Sr2NiPt (R3m) by r²SCAN+rVV10 -> mean atomic volume 30.3 Å³/atom
trigonal K2LiRhBr6 (P-3m1) by r²SCAN+rVV10 -> E above hull 6 meV per atom, cohesion energy 3.18 eV per atom, D_calc 3.92 g cm⁻³
rhombohedral NiGaPb2O6 (R3) by PBEsol -> calculated band gap 0.00 eV
tetragonal Mg2Pd5Bi (I4/mmm) by r2SCAN -> volume-normalized absorption cross section of a small nanosphere in water (400–700 nm) 19 μm²/μm³, volume-normalized absorption cross section of a small nanosphere in water (700–1350 nm) 4.9 μm²/μm³
tetragonal Li2Pt2Zn3Al (P-4m2) by r2SCAN -> width of the hyperbolic region 0.00 eV, absorptive part ε2 of the interband dielectric function averaged from 800 to 2500 nm 27
RbH3P2O6 (P-1) by r2SCAN -> centre of the most intense infrared absorption band 1822 cm-1, IR intensity of the most intense mode 5375 km/mol, total infrared absorption intensity 21574 km/mol, maximum polar-mode LO frequency ωLO 2946 cm-1
hexagonal MgSn5 (P-6m2) by r2SCAN -> mean atomic volume 26.1 Å³/atom
orthorhombic Si2(CN2)N2 (Aea2), tantalum interstitial by HSE06 -> emission bandwidth at 300 K for electron capture by a center of charge 0 0.76 eV
trigonal BaSrCaMgSi2O8 (P3m1) by r2SCAN -> hole effective mass in the ab plane 8.8 m0, hole mass parallel to the c-axis 2.2 m0
rock-salt InN (Fm-3m), -0.8% biaxial strain in the (110) plane by PET-OMAD-S (machine-learned potential) -> ΔE vs. the undeformed cell 1.867 meV per atom, half-trace of the in-plane stress tensor (compression negative) -2.955 GPa
inverse spinel Zn2SnO4 (P4122) by r²SCAN+rVV10 -> net magnetic moment μ 0.00 μ_B/atom
rhombohedral CsTl2BiBr6 (R3) by r²SCAN shifted to the HSE06 gap + spin-orbit coupling -> n(0) 2.06, high-frequency dielectric constant 4.23, refractive index at 589 nm 2.20, zero-frequency electronic birefringence Δn(0) 0.015, 589 nm birefringence 0.017, Abbe number (νd) 8.1